Calculated properties

At the r²SCAN shifted to the HSE06 gap level, hexagonal Y2CS [P6_3/mmc, No. 194] shows an ordinary refractive index at 589 nm of 3.05 and a refractive index n in the crystallographic c direction at λ = 589 nm of 3.44.

At the r²SCAN+rVV10 level, Ca3PN(110) (Pm-3m) covered by LaAlO3(110) (Pm-3m) shows a separation work of 1.22 J m⁻², a shortest nearest-neighbor distance across the interface of 2.17 Å and an interfacial dipole shift of 1.57 eV.

According to DFT-HSE06, W5Se8Te2 [P3m1] (on the lattice of Pt5Se8Te2) has a calculated Eg of 0.0 eV.

According to r²SCAN+rVV10, monoclinic C8H16CuF6N4O4 [C2/c, No. 15] has a N 2p electron count per atom (filled states) of 4.1, a VBM-referenced center of mass of the occupied N 2p partial DOS of -6.23 eV, a H 1s electron count per atom (filled states) of 0.6, a VBM-referenced center of mass of the occupied H 1s partial DOS of -6.76 eV, a Cu 3d electron count per atom (filled states) of 9.3 and a VBM-referenced center of mass of the occupied Cu 3d partial DOS of -2.27 eV.